Computed values

RhInSn (Ima2)
functional: LDA
near-Fermi-level density of states (DOS, window half-width ≈ 0.4 eV): 0.477 states/eV per atom

tetragonal CaO$_{2}$Sr (P$\bar{4}$m2, #115)
functional: r²SCAN+D4
V/N: 19.5 Å3/atom

triclinic As$_{2}$SSe$_{3}$Sr (P1, #1), P1 ordering, 36% unlike pairs
functional: PBEsol
V/N: 27.7 Å3/atom

La3AgSnSe7 (P63), 119Sn Mössbauer spectrum
functional: r²SCAN+rVV10
δ$_{IS}$ (Sn, rel. to CaSnO$_{3}$ or SnO$_{2}$): 1.61 mm/s
quadrupole splitting ΔE$_{Q}$ of Sn: 0.24 mm/s
electric field gradient V$_{zz}$ at Sn: -2.91 ×10²¹ V/m²
quadrupole asymmetry parameter for tin: 0.00

monoclinic Mo$_{3}$NbS$_{8}$ (Cm, #8)
functional: HSE06+D3(BJ)
calculated VBM–CBM gap: 0.00 eV

tetragonal Ga$_{2}$MgTe$_{4}$ (I422, #97)
functional: r²SCAN+rVV10
calculated VBM–CBM gap: 0.10 eV

monoclinic Al$_{2}$CrV$_{8}$ (C2/m, #12)
functional: r2SCAN
mean Bader charge on vanadium atoms: 0.15 e
mean Bader charge on chromium atoms: -0.72 e
mean Bader charge on aluminum atoms: -0.22 e

InSn2Bi (Pmmn)
functional: r²SCAN+rVV10
colour parameter L*: 93
a* coordinate in CIELAB color space: 0.00
color parameter b*: -1
chroma in the CIE L*a*b* colour space: 1

monoclinic AuCuSe$_{4}$ (P2$_{1}$/m, #11), As substituting for Se, crystallographic site 2e at (0.57, 0.25, 0.63), synthesis conditions most favoring the defect
functional: r²SCAN with HSE06 band edges
formation energy E$_{f}$ of the defect with charge 0 for a Fermi level at the top of the valence band: 1.03 eV
formation energy E$_{f}$ of the defect with charge -1 for a Fermi level at the top of the valence band: 1.16 eV

orthorhombic BiF$_{5}$K$_{2}$ (Pnma, #62)
functional: r2SCAN
stiffness matrix element C$_{44}$: 17.3 GPa
stiffness matrix element C$_{55}$: 10.9 GPa
stiffness matrix element C$_{66}$: 18.5 GPa

orthorhombic AlO$_{5}$TiY (Pbam, #55), temp. 600 K
functional: r2SCAN
size of cubic forces relative to harmonic forces in per cent for classical thermal motion: 18
four-phonon percentage of the total scattering rate of heat-carrying phonons: 8
percentage contribution of tunneling to thermal conductivity: 26

InGaSb2 (P4/nmm)
functional: HSE06
calculated VBM–CBM gap: 0.00 eV
experimental value: Ga0.5In0.5Sb (alloy, F-43m): band gap 0.43 eV